Computed values

Q: What does r2SCAN+rVV10 give for tetragonal Na3SbS4 [P-421c]?
A: The unit cell volume (Z = 2) is 363.2 Å³.

Q: What does optB88-vdW give for Sr2SSe [P4/mmm]?
A: The unit cell volume is 117.7 Å³ and the number of atoms in the cell is 4.

Task: estimate the r²SCAN result for Y3CSb [Cmcm].
Answer: conventional cell volume 473.4 Å³, number of atoms in the cell 20 and volume per atom 23.67 Å³

Q: What does PET-OMAD-S (machine-learned potential) give for AlBiS2 [P2/c]?
A: The unit cell volume is 172.4 Å³ and the number of formula units Z is 2.

Q: What does rVV10 give for Zr2PtS3Se3 [P3m1]?
A: The unit cell volume is 209.5 Å³, the number of formula units Z is 1 and the volume per atom is 23.28 Å³.

Task: estimate the r²SCAN result for Tl2MoO6 [P2_1/c].
Answer: unit cell volume (Z = 4) 469.1 Å³

Task: estimate the r²SCAN result for Ge4AsP3 [I4mm].
Answer: cell volume 295.5 Å³, number of formula units Z 2 and volume per atom 18.47 Å³

Q: What does r²SCAN give for Al2VO4(PO4) [P1]?
A: The unit cell volume (Z = 1) is 174.7 Å³.

Q: What does optB88-vdW give for ZrSSe [R3m]?
A: The volume of the conventional unit cell (hexagonal axes) is 218.0 Å³ and the number of formula units Z is 3.

Q: What does r2SCAN+rVV10 give for BaRu2Sb2 [I4/mmm]?
A: The conventional cell volume is 240.8 Å³, the number of formula units Z is 2 and the volume per atom is 24.08 Å³.

Q: What does r²SCAN give for SrZn2O3 [Cmc2_1]?
A: The volume of the conventional unit cell (24 atoms) is 339.6 Å³.

Task: estimate the r2SCAN0+SOC result for PbBe7S5Se3 [P3m1].
Answer: unit cell volume 273.2 Å³ and number of atoms in the cell 16

Q: What does PBE+D3(BJ) give for NbReS2Se2 [P-6m2]?
A: The unit-cell volume is 114.9 Å³ and the number of atoms in the cell is 6.

Task: estimate the r²SCAN result for ScAlN2 [R-3m].
Answer: unit cell volume (hexagonal axes, 12 atoms) 117.8 Å³ and volume per atom 9.815 Å³

Task: estimate the r2SCAN+rVV10 result for GeN [P63/mmc].
Answer: volume of the conventional unit cell (Z = 4) 104.8 Å³

Task: estimate the r²SCAN result for CuGa [P4/mmm].
Answer: volume of the unit cell (2 atoms) 26.91 Å³ and volume per atom 13.45 Å³

Q: What does PET-MAD-S 1.6 (machine-learned potential) give for Ge6S2Te3Se [Cm]?
A: The unit cell volume (24 atoms) is 607.0 Å³.

Task: estimate the OFR2 result for PdAuSn4 [P4/mmm].
Answer: unit cell volume (6 atoms) 140.9 Å³

Task: estimate the MS2 result for bcc Sb.
Answer: volume of the unit cell 51.07 Å³ and number of atoms in the cell 2

Task: estimate the r2SCAN+rVV10 result for CsAsF6 [R-3].
Answer: cell volume V (hexagonal axes, Z = 3) 385.9 Å³ and volume per atom 16.08 Å³

Q: What does GGA-PBE give for Ga3AlPSb3 [P3m1]?
A: The conventional cell volume is 222.1 Å³ and the number of atoms in the cell is 8.

Q: What does r²SCAN give for AgAuSn [I4/mmm]?
A: The cell volume V is 243.4 Å³ and the number of formula units Z is 4.

Task: estimate the GGA-PBEsol result for InGaAl2N4 [P3m1].
Answer: unit cell volume 95.08 Å³, number of atoms in the cell 8 and volume per atom 11.88 Å³

Task: estimate the r2SCAN+U result for CuCrF6 [R-3].
Answer: unit cell volume (hexagonal axes) 265.4 Å³ and number of formula units Z 3

Q: What does r²SCAN give for CaTbFeCoSi4 [P2_1/m]?
A: The unit cell volume is 263.7 Å³ and the number of formula units Z is 2.

Q: What does r²SCAN give for BeTeO4 [I-4]?
A: The cell volume is 177.8 Å³ and the number of formula units Z is 2.

Q: What does PET-OMat-S (machine-learned potential) give for Ga2AlPAs2 [Imm2]?
A: The conventional cell volume is 272.5 Å³ and the number of atoms in the cell is 12.

Q: What does GGA-PBEsol give for Ba4Mg2P3Cl3 [C2/m]?
A: The unit-cell volume is 748.0 Å³, the number of formula units Z is 2 and the volume per atom is 31.17 Å³.

Task: estimate the GGA-PBEsol result for Ti2Pt2In [P4/mbm].
Answer: cell volume V 167.9 Å³ and number of atoms in the cell 10

Q: What does PET-OMAD-S (machine-learned potential) give for InB3PBi3 [Pmm2]?
A: The unit cell volume is 165.4 Å³ and the number of atoms in the cell is 8.

Q: What does SevenNet-0 (machine-learned potential) give for ZrTiO4 [P2/c]?
A: The cell volume (12 atoms) is 159.9 Å³.

Q: What does GGA-PBEsol give for Ta2TiVO8 [Cm]?
A: The cell volume V is 304.5 Å³, the number of atoms in the cell is 24 and the volume per atom is 12.69 Å³.